Simulation summary

1. trigonal In2Ga2P3As in P3m1, No. 156: r²SCAN cell volume 188.9 Å³, number of formula units Z 1
2. β1-Cu3Al in Fm-3m: GGA-PBEsol unit cell volume (Z = 4) 191.9 Å³
3. triclinic Al5Ga3P4As4 in P1, No. 1: GFN1-xTB (tight binding) volume of the conventional unit cell 283.5 Å³, number of formula units Z 1
4. tetragonal ZrS2 in P42/nmc, No. 137: r²SCAN volume of the conventional unit cell 124.7 Å³, number of atoms in the cell 6, volume per atom 20.79 Å³
5. orthorhombic VOCl in Pmmn, No. 59: r²SCAN+D3 cell volume V 97.44 Å³, number of formula units Z 2
6. hexagonal BaSrMg4 in P63mc, No. 186: GGA-PBE unit cell volume 391.6 Å³, number of formula units Z 2, volume per atom 32.63 Å³
7. hexagonal Cu12AlSn3 in P-6m2, No. 187: PET-OMat-S (machine-learned potential) volume of the unit cell 223.2 Å³, number of formula units Z 1
8. trigonal RhNpRuO6 in P-31c, No. 163: r²SCAN unit cell volume (18 atoms) 205.2 Å³